First-principles data

* orthorhombic Rb₂InPaO₅ [Ima2, orthorhombic]: r2SCAN meta-GGA net moment 0.00 μB/formula unit
* 312 MAX phase Ti₃GeC₂: revPBE+D3 net moment 0.00 μB/formula unit
* orthorhombic SnNbO₃F [Pna2₁, orthorhombic]: HSE06 hybrid DFT net moment 0.00 μB/formula unit
* monoclinic Ni₂Fe₂Co₃ [Cm, monoclinic]: TM (remark: another spin order may be lower) net moment 11.33 μB/formula unit
* VW4C4N [Pmm2]: r2SCAN meta-GGA net moment 0.00 μB/formula unit
* hexagonal Ti₃Nb₂Sn₃ [P6₃/mcm, hexagonal]: r2SCAN meta-GGA net moment 0.00 μB/formula unit
* tetragonal PuOCl [P4/nmm, tetragonal]: MS1 net moment 5.00 μB/formula unit
* cubic NaRe₂O₆ [Fm3̄m, cubic]: r2SCAN meta-GGA net moment 0.00 μB/formula unit
* rhombohedral Na₂Sr₂W₃O₁₂ [R32, rhombohedral]: HSE06 hybrid DFT net moment 0.00 μB/formula unit
* trigonal Tl₂SnAs₂Se₆ [P3̄, trigonal]: vdW-DF3-opt2 net moment 0.00 μB/formula unit
* orthorhombic CaPdBi [Pnma, orthorhombic]: r2SCAN meta-GGA net moment 0.00 μB/formula unit
* orthorhombic FeIrPdNi [Pmmm, orthorhombic]: PW91 (remark: another spin order may be lower) net moment 4.83 μB/formula unit
* tetragonal CsFeI₄ [I4̄, tetragonal]: r2SCAN meta-GGA net moment 0.00 μB/formula unit
* orthorhombic ErZrC₄ [Pmmm, orthorhombic]: r2SCAN meta-GGA (remark: another spin order may be lower) net moment 2.79 μB/formula unit
* hexagonal EuYbSnCl₆ [P6̄, hexagonal]: r2SCAN+rVV10 (remark: the magnetic order is undecided) net moment 7.00 μB/formula unit
* tetragonal Sr₆MgFe₂WO₁₄ [P4/n, tetragonal]: r2SCAN+U (remark: the magnetic order is undecided) net moment 8.00 μB/formula unit